First-principles data

crystal  symmetry  theory  result
CaLa₄Co₂  No. 2  r²SCAN  mean spins within spheres (Co) 0.51 μB
AgMnCl5  Cc  r2SCAN+U+rVV10  mean spins within spheres (Ag) 0.40 μB; mean spins within spheres (Mn) 3.70 μB